berndtite (SnS2) [No. 164], tin-site erbium, in the growth regime where the defect forms most readily / r2SCAN+rVV10 with HSE06 band edges / defect formation enthalpy with the Fermi energy at midgap 1.27 eV
Sr2MgWO6 [I4/m], N on O's site, site 4e at 0 0 0.26, in the growth that favours it most / r2SCAN with HSE06 band edges (remark: further charges may be stable) / defect formation enthalpy with the Fermi energy at midgap 1.64 eV
Ba2LaBiO6 [C2/m], bismuth-site tin (Sn_Bi), optimal growth conditions for forming the defect / r2SCAN with HSE06 band edges / defect formation enthalpy with the Fermi energy at midgap 0.70 eV
Ag2ZnSnS4 [I-42m], Al on Sn's site, in the growth that favours it most / r2SCAN with HSE06 band edges / defect formation enthalpy with the Fermi energy at midgap 0.48 eV
ullmannite-type IrSbSe [P213], selenium-site bromine (Br_Se), optimal growth conditions for forming the defect / r2SCAN with HSE06 band edges (remark: further charges may be stable) / defect formation enthalpy with the Fermi energy at midgap 1.33 eV
β-Si3N4 [P63/m], interstitial Au, in the growth that favours it most / r2SCAN with HSE06 band edges / defect formation enthalpy with the Fermi energy at midgap 4.53 eV
ReI3 (trirhenium nonaiodide) [P21/m], missing iodine atom (v_I), 4f (0.15, 0.59, 0.98), μ_i fixed by equilibrium with the decomposition products / r2SCAN+rVV10 with HSE06 band edges (remark: further charges may be stable) / defect formation enthalpy with the Fermi energy at midgap 1.55 eV
CsGaSe3 [P21/c], selenium-site bromine (Br_Se), 4e site at (0.5, 0.67, 0.69), most favorable growth conditions for the defect / r2SCAN+rVV10 with HSE06 band edges (remark: further charges may be stable) / defect formation enthalpy with the Fermi energy at midgap 1.11 eV
MgPSeS2 [C2/m], sulfur-site arsenic (As_S), optimal growth conditions for forming the defect / r2SCAN+rVV10 with HSE06 band edges / defect formation enthalpy with the Fermi energy at midgap 1.61 eV
alpha-Y2TiO5, yttrium-on-titanium antisite (Y_Ti), optimal growth conditions for forming the defect / r2SCAN with HSE06 band edges / defect formation enthalpy with the Fermi energy at midgap 1.13 eV
MgAl2SiN4 [I-42m], magnesium-site nickel (Ni_Mg), optimal growth conditions for forming the defect / r2SCAN with HSE06 band edges / defect formation enthalpy with the Fermi energy at midgap 1.20 eV
Cu2HfTe2S [C2/m], hafnium-site cobalt (Co_Hf), optimal growth conditions for forming the defect / r2SCAN with HSE06 band edges (remark: further charges may be stable) / defect formation enthalpy with the Fermi energy at midgap 1.23 eV
CdGa4P4S [R3m], cadmium-site samarium (Sm_Cd), optimal growth conditions for forming the defect / r2SCAN with HSE06 band edges / defect formation enthalpy with the Fermi energy at midgap 1.96 eV
CaAgScS3 [P21/m], sulfur-site nitrogen (N_S), 2e site at (0.57, 0.25, 0.37), most favorable growth conditions for the defect / r2SCAN with HSE06 band edges / defect formation enthalpy with the Fermi energy at midgap 2.17 eV
antifluorite dipotassium telluride, tellurium-site nitrogen (N_Te), optimal growth conditions for forming the defect / r2SCAN+rVV10 with HSE06 band edges / defect formation enthalpy with the Fermi energy at midgap 3.11 eV
Ba2Ge [Pnma], barium-site strontium (Sr_Ba), growth environment most conducive to this defect, lattice site 4c (0.15, 0.25, 0.58) / r2SCAN with HSE06 band edges / defect formation enthalpy with the Fermi energy at midgap -0.04 eV
Ca2SiB2O7 [P-421m], missing calcium atom (v_Ca), optimal growth conditions for forming the defect / r2SCAN with HSE06 band edges / defect formation enthalpy with the Fermi energy at midgap 0.36 eV
NdCuS2 [P21/c], Tb on Nd's site, in the growth that favours it most / r2SCAN with HSE06 band edges / defect formation enthalpy with the Fermi energy at midgap 0.06 eV
Y4GeTe4 [C2/m], missing germanium atom (v_Ge), optimal growth conditions for forming the defect / r2SCAN+rVV10 with HSE06 band edges (remark: further charges may be stable) / defect formation enthalpy with the Fermi energy at midgap 2.05 eV
wadsleyite (dimagnesium silicate), missing magnesium atom (v_Mg), 4a site (0, 0, 0), most favorable growth conditions for the defect / r2SCAN with HSE06 band edges (remark: further charges may be stable) / defect formation enthalpy with the Fermi energy at midgap 0.63 eV
ZnBe3Se4 [P-43m], interstitial Se, in the growth that favours it most / r2SCAN with HSE06 band edges (remark: further charges may be stable) / defect formation enthalpy with the Fermi energy at midgap 3.21 eV
BaGeOF4 [Pbcm], missing oxygen atom (v_O), optimal growth conditions for forming the defect / r2SCAN with HSE06 band edges (remark: further charges may be stable) / defect formation enthalpy with the Fermi energy at midgap 1.69 eV
CaGe2O5 [Pbam], missing oxygen atom (v_O), Wyckoff position 4f (0, 0.5, 0.29), growth conditions most favorable for the defect / r2SCAN with HSE06 band edges (remark: further charges may be stable) / defect formation enthalpy with the Fermi energy at midgap -0.12 eV
W3MoS8 [P-6m2], S vacancy, site 2h at 1/3 2/3 0.44, in the growth that favours it most / r2SCAN+rVV10 with HSE06 band edges / defect formation enthalpy with the Fermi energy at midgap 1.77 eV